First-principles data

With r2SCAN, we obtain for Ag6Al5 [No. 2] a CIELAB lightness of 89, a CIE 1976 a* coordinate of -1, a colour coordinate b* of 4 and a CIELAB chroma of 4.

With r2SCAN, we obtain for ZrNb2 [No. 194] a CIELAB lightness of 83, a CIE 1976 a* coordinate of -1, a colour coordinate b* of 0.00 and a CIELAB chroma of 1.

Calculations on Ba2Ag2Ga3 [No. 12] with r2SCAN yield a CIELAB lightness of 79, a CIE 1976 a* coordinate of -2, a colour coordinate b* of 3 and a CIELAB chroma of 4.

Calculations on Sr2AlGe [No. 11] with r2SCAN yield a CIELAB lightness of 71, a CIE 1976 a* coordinate of 3, a colour coordinate b* of -1 and a CIELAB chroma of 3.

Calculations on Th7Ir3 [No. 186] with r2SCAN yield a CIELAB lightness of 86, a CIE 1976 a* coordinate of -2, a colour coordinate b* of 11 and a CIELAB chroma of 11.

With r2SCAN, we obtain for Li2BaAl2Ge2 [No. 166] a CIELAB lightness of 77, a CIE 1976 a* coordinate of 0.00, a colour coordinate b* of 3 and a CIELAB chroma of 3.

With r2SCAN, we obtain for LaCoSi3 [I4mm] a CIELAB lightness of 79, a CIE 1976 a* coordinate of 1, a colour coordinate b* of 2 and a CIELAB chroma of 3.

Calculations on Sr2Pd4PtSn3 [P-4m2] with r2SCAN yield a CIELAB lightness of 80, a CIE 1976 a* coordinate of 1, a colour coordinate b* of 9 and a CIELAB chroma of 9.